As measured, LiZnSb (GaGeLi type, P63mc) has a density of 5.222 g/cm³. With r²SCAN, we obtain for half-Heusler LiZnSb a crystal density of 5.28 g/cc and a cohesive energy of the solid of 2.32 eV atom⁻¹. Calculations on Ag7Sn (No. 187) with r²SCAN yield a crystal density of 10.08 g/cc, an E_compound − E_competing phases of 10 meV per atom, a cohesive energy of the solid of 2.91 eV atom⁻¹ and a DOS at EF of 0.25 per eV per atom.